DFT results

r2SCAN meta-GGA gives Zr10GeSb6 (space group P-31m, no. 162) an average volume of zirconium atoms by Bader partitioning of 16.9 Å³, an average volume of germanium atoms by Bader partitioning of 24.1 Å³ and an average volume of antimony atoms by Bader partitioning of 29.6 Å³.

r2SCAN+rVV10 gives Rb2K3NpS6 (space group C2/m) a Np 5f-band center vs. VBM (occupied states) of -1.17 eV, a number of electrons in occupied 3p states per S atom of 4.7 and a S 3p-band center vs. VBM (occupied states) of -1.36 eV.

r2SCAN meta-GGA predicts that Mg3RhPd2Ga3 (space group P-62m, no. 189) has a hyperbolic spectral bandwidth Δ(ħω) of 0.00 eV and an average interband dielectric loss factor ε″ over the 800–2500 nm band of 37.

r2SCAN+U gives calcite-type FeBO3 (space group R-3c, no. 167) an elastic stiffness C11 of 408 GPa, an elastic stiffness C12 of 147 GPa, an elastic stiffness C13 of 115 GPa, an elastic stiffness C33 of 252 GPa, an elastic stiffness C44 of 90.1 GPa and an elastic stiffness C14 of 25.8 GPa.

DFT (PBEsol) predicts that CoPd2Te2 (space group C2, no. 5) has a theoretical energy band gap of 0.00 eV.

r2SCAN meta-GGA predicts that ScZrNiCu (space group Amm2, no. 38) has an interband ε2 at 0.5 eV of 85, an interband ε2 at 0.75 eV of 72, an interband ε2 at 1 eV of 43, an interband ε2 at 1.25 eV of 31, an interband ε2 at 1.5 eV of 23 and an interband ε2 at 2 eV of 18.

DFT (PBEsol) predicts that Ti2Cu2InGa (space group P-6m2, no. 187) has a lowest ω_opt(Γ) (< 0 if imaginary) of 34.18 cm⁻¹.

HSE06 hybrid DFT gives the (100) facet of stannite Cu2HgSiTe4 (space group I-42m, no. 121) (9.1 Å thick film) a valence band maximum below the vacuum level of 5.19 eV.